Simulation summary

V2C (P-3m1) / DFT (r2SCAN) / density: 5.86 g/cm³ / energy above competing phases: 12 meV/atom / cohesive energy: 6.21 eV/atom / states at Fermi level: 0.35 per eV per atom; vs measured: density 5.75 g/cm³ (Mo2C type, x-ray)
NbWCl6 (C2) / r2SCAN+U+rVV10 / density: 4.37 g/cm³ / energy above competing phases: 64 meV/atom
yttrium aluminum germanide Y2AlGe (Amm2) / DFT-PBE / density: 4.81 g/cm³ / energy above competing phases: 13 meV/atom / cohesive energy: 4.62 eV/atom / states at Fermi level: 0.70 per eV per atom
lanthanum ruthenium germanide LaRuGe (P4/nmm) / DFT (r2SCAN) / density: 7.80 g/cm³ / energy above competing phases: -23 meV/atom / cohesive energy: 5.45 eV/atom / states at Fermi level: 0.81 per eV per atom
Nb2AgC (P63/mmc) / DFT (r2SCAN) / density: 8.36 g/cm³ / energy above competing phases: 173 meV/atom / states at Fermi level: 0.52 per eV per atom
PbMoO4 (lead molybdate) (I41/amd) / r2SCAN+rVV10 / density: 6.02 g/cm³ / energy above competing phases: 61 meV/atom / cohesive energy: 5.36 eV/atom; vs measured: PbMoO4 (wulfenite, I41/a): density 6.815 g/cm³ (calculated from X-ray cell)
BaYCuFeO5 (P4/nmm) / DFT (r2SCAN) / density: 6.19 g/cm³ / energy above competing phases: -3 meV/atom / cohesive energy: 5.65 eV/atom
lithium thallium zinc selenide LiTlZnSe2 (P3m1) / DFT (r2SCAN) / density: 6.01 g/cm³ / energy above competing phases: 28 meV/atom / cohesive energy: 2.91 eV/atom
Na2Ca(CO3)2 (R-3) / DFT (r2SCAN) / density: 2.61 g/cm³ / energy above competing phases: 14 meV/atom / cohesive energy: 5.45 eV/atom; vs measured: Na2Ca(CO3)2 (nyerereite, Cmc21): density 2.417 g/cm³
Y7Te8I5 (Imm2) / r2SCAN+rVV10 / density: 5.05 g/cm³ / cohesive energy: 4.49 eV/atom
DyAsS (Pnma) / DFT-PBE / density: 7.14 g/cm³ / energy above competing phases: -63 meV/atom / states at Fermi level: 0.01 per eV per atom
Cs2RbBiF6 (Fm-3m) / DFT (r2SCAN) / density: 4.73 g/cm³ / energy above competing phases: 19 meV/atom / cohesive energy: 3.77 eV/atom